Li$_{3}$Sb (lithium antimonide) [Fm-3m, No. 225] by PBEsol+D3(BJ) => volume of the unit cell (Z = 4) 255.2 Å³
Li2CuTiO4 [I-4m2] by DFT-r2SCAN => cell volume V (Z = 2) 143.0 Å³
Ba3Ir2H12 [P-3m1] by r2SCAN+rVV10 => unit cell volume (17 atoms) 225.9 Å³
ZnIn2PbAs4 [I-42m] by DFT-PBEsol => volume of the unit cell 437.2 Å³, number of atoms in the cell 16